Q: What does r2SCAN give for tetragonal Co4FeNi7 [P4/mmm, tetragonal]?
A: The cell volume V (Z = 1) is 128.4 Å³.

Task: estimate the r2SCAN result for tetragonal silver tin diselenide [P4/mmm, tetragonal].
Answer: cell volume V 93.32 Å³ and number of formula units Z 1

Task: estimate the r2SCAN0 result for orthorhombic CdCsSe3Y [Cmcm, orthorhombic].
Answer: cell volume V 767.0 Å³, number of atoms in the cell 24 and volume per atom 31.96 Å³

Task: estimate the HSE06 result for orthorhombic barium cuprate [Cmmm, orthorhombic].
Answer: cell volume V (Z = 4) 243.9 Å³ and volume per atom 15.24 Å³

Task: estimate the r2SCAN result for rhombohedral C2TaV [R-3m, rhombohedral].
Answer: cell volume V (hexagonal axes) 121.6 Å³ and number of formula units Z 3

Q: What does r2SCAN give for tetragonal Bi2Rh2Sr [P4/nmm, tetragonal]?
A: The cell volume V (Z = 2) is 241.4 Å³ and the volume per atom is 24.14 Å³.

Task: estimate the r2SCAN result for orthorhombic BiSc5Te4 [Immm, orthorhombic].
Answer: cell volume V (Z = 2) 516.2 Å³

Task: estimate the r2SCAN result for monoclinic AlO8ScTa2 [Cm, monoclinic].
Answer: cell volume V (Z = 2) 305.3 Å³

Task: estimate the PBE+D3(BJ) result for trigonal SSeTi [P3m1, trigonal].
Answer: cell volume V (3 atoms) 57.87 Å³ and volume per atom 19.29 Å³

Q: What does HSE06 give for BaSr2Lu4O9 [R32]?
A: The cell volume V (hexagonal axes) is 757.8 Å³, the number of atoms in the cell is 48 and the volume per atom is 15.79 Å³.

Q: What does rVV10 give for monoclinic H2Mg7O16Si4 [C2, monoclinic]?
A: The cell volume V (Z = 2) is 556.2 Å³ and the volume per atom is 9.590 Å³.

Task: estimate the r2SCAN result for rhombohedral Ca5MgN8O2Zn8 [R-3m, rhombohedral].
Answer: cell volume V (hexagonal axes) 876.2 Å³ and number of atoms in the cell 72